Computed values

formula  space group  functional  remark  result
C₈H₅N₄NaO₄  P1̄  r²SCAN + spin-orbit coupling  The holes are so heavy that they may hop rather than move in bands, which the calculation assumes  undoped Seebeck coefficient at 900 K in the density-of-states scattering model -566 μV/K
ordered Sn₀.₅Ge₀.₅S  Pmc2₁  r²SCAN + spin-orbit coupling  The undoped crystal's own electrons and holes change the coefficient by 10 μV/K or more up to 10¹⁸ per cm³ at 900 K, and the second set's often at heavier doping and lower temperature too. Those values hang on the gap, and on giving electrons and holes the same relaxation time. r2SCAN usually makes a gap too narrow. HSE06 gives these bands a gap of 1.28 eV  undoped Seebeck coefficient at 900 K in the density-of-states scattering model -158 μV/K
half-Heusler VCoSn  -  r²SCAN + spin-orbit coupling  The undoped crystal's own electrons and holes change the coefficient by 10 μV/K or more up to 10¹⁸ per cm³ at 600 K and up to 10¹⁹ at 900 K, and the second set's often at heavier doping and lower temperature too. Those values hang on the gap, and on giving electrons and holes the same relaxation time  undoped Seebeck coefficient at 600 K in the density-of-states scattering model -671 μV/K; undoped Seebeck coefficient at 900 K in the density-of-states scattering model -417 μV/K
Bi₂Ge₃Te₆  R3m  HSE06 + spin-orbit coupling  -  undoped Seebeck coefficient at 300 K in the density-of-states scattering model 15 μV/K; undoped Seebeck coefficient at 600 K in the density-of-states scattering model 24 μV/K; undoped Seebeck coefficient at 900 K in the density-of-states scattering model 31 μV/K